First-principles data

According to PET-OMat-S (machine-learned potential), LiErNiSn (F-43m, no. 216) has a lowest optical phonon at the zone centre (negative if imaginary) of 143.2 cm⁻¹.
According to r2SCAN+rVV10, Ti<sub>2</sub>CN<sub>4</sub> (P3, no. 143) has a formation energy of -1.1 eV/atom.
According to r²SCAN, BaPbTiNbO<sub>6</sub> (I4/mmm, no. 139) has a lattice constant a of 5.697 Å, a lattice constant c of 16.12 Å, a density of 7.382 g/cm³, a mean distance to the nearest neighbour of 2.160 Å, a shortest distance from O to its first shell of neighbours of 2.005 Å and a longest distance from O to its first shell of neighbours of 2.025 Å.
According to r²SCAN, lead(II) telluride (P6<sub>3</sub>/mmc, no. 194) (+0.8% [11-20] uniaxial strain) has a calculated band gap of 0.3 eV. In the lab, unstrained PbTe (phase not stated) shows a band gap of 0.31 eV (298 K, direct, at L point).
According to r2SCAN+rVV10, the (01-12) surface of Y2In2Se5 (P3m1) (remark: may be polar) has a surface energy of 0.6 J/m2.
According to r2SCAN+rVV10, Cu<sub>2</sub>AsTe<sub>4</sub> (P-42m, no. 111) has a shear modulus of 14.3 GPa, a Young's modulus of 38.7 GPa, a Poisson ratio of 0.35, a density of 6.13 g/cm³, a hydrostatic bulk modulus of 43.1 GPa and a universal anisotropy index of 0.83.
According to r2SCAN+rVV10, HfBr2Cl6 (C2/c) has an electron mass (at 2° from c) of 3.4 m_e, an electron mass (along b) of 21 m_e and an electron mass (at 2° from the normal to the bc plane) of 26 m_e.
At the r2SCAN+rVV10 level, CuAlP<sub>2</sub>S<sub>6</sub> (R3, no. 146) shows a formation energy of -0.5 eV/atom.